Calculated properties

According to r2SCAN+rVV10, KPd2Bi2 (#12) has an energy above hull of 19 meV/atom, a cohesive energy of 3.34 eV/atom, a states at Fermi level of 0.49 per eV per atom, an unenhanced Sommerfeld coefficient of 5.70 mJ/(mol K²), a density of 8.41 g/cm³ and a formation energy with spin-orbit coupling of -0.325 eV/atom.
At the r2SCAN+rVV10 level, SrCa3Ni (P-1) shows an energy above hull of 43 meV/atom, a cohesive energy of 2.70 eV/atom, a states at Fermi level of 0.76 per eV per atom, an unenhanced Sommerfeld coefficient of 9.00 mJ/(mol K²) and a density of 2.47 g/cm³.